First-principles data

| Compound | Symmetry | Method | Valence band effective density of states N$_{v}$ at 300 K [cm^-3] |
|---|---|---|---|
| Cs2RbZrCl6 | R-3m | r2SCAN+rVV10 | 8.8e+20 |